DFT results

With MACE-MPA-0 (machine-learned potential), we obtain for Y8C2BiSb3 in Amm2 a unit cell volume (28 atoms) of 724.7 Å³.

With PET-MAD-S 1.6 (machine-learned potential), we obtain for monoclinic Ge$_2$SiN$_4$ in Cc, #9 a volume of the conventional unit cell (28 atoms) of 297.8 Å³.

With PET-OMAD-S (machine-learned potential), we obtain for ScInN2 in I41/amd a volume of the conventional unit cell (16 atoms) of 190.4 Å³.

Calculations on rhombohedral HfZrMoW$_3$ in R3m, #160 with SevenNet-0 (machine-learned potential) yield a unit cell volume (hexagonal axes) of 334.5 Å³ and a number of atoms in the cell of 18.